Simulation summary

[DFT (LDA)] Hg2STe (P3m1): unit cell volume = 337.3 Å³, number of formula units Z = 3
[DFT (r2SCAN)] MoMnAl₂Ge₂ (C2): cell volume V (Z = 2) = 175.0 Å³, volume per atom = 14.58 Å³
[r2SCAN+rVV10] AlS₄ (I4₁/amd): cell volume V = 482.4 Å³, number of formula units Z = 4
[DFT-PBEsol] GaB2N2P (P3m1): unit cell volume (6 atoms) = 58.10 Å³
[DFT-PBEsol] simple cubic antimony: unit cell volume = 28.88 Å³, number of atoms in the cell = 1, volume per atom = 28.88 Å³
[DFT-PBEsol] CaY₂Pt₃ (P4/mmm): unit-cell volume = 123.6 Å³, number of atoms in the cell = 6
[rev-vdW-DF2] Zr₂SiN₃ (P-3m1): unit-cell volume = 63.93 Å³, number of formula units Z = 1, volume per atom = 10.65 Å³
[PET-OMAD-S+D3(BJ) (machine-learned potential)] matlockite-type CaFCl: conventional cell volume (Z = 2) = 96.53 Å³
[DFT-PBE] Li₂AgSn (F-43m): volume of the unit cell (16 atoms) = 286.2 Å³
[DFT (r2SCAN)] NbGe (P213): cell volume V (8 atoms) = 135.5 Å³
[DFT (r2SCAN)] BeCd4Te5 (I-4): unit cell volume = 645.0 Å³, number of formula units Z = 2
[r2SCAN+rVV10] TlGeTe (R-3m): volume of the conventional unit cell (hexagonal axes) = 571.5 Å³, number of formula units Z = 6